First-principles data

MgScAu2Si2 (Amm2), Ge substituting for Si, 1 in 8 by hybrid DFT (HSE06) => substitution energy 0.1 eV
Mo3 S7 Se1 Ti1 (#6), chlorine substituting for sulfur (ClS) (site 6 of 7), 1 out of 28 by DFT (LDA) (remark: doubtful: it includes the strain energy of another functional's geometry) => substitution energy -1.0 eV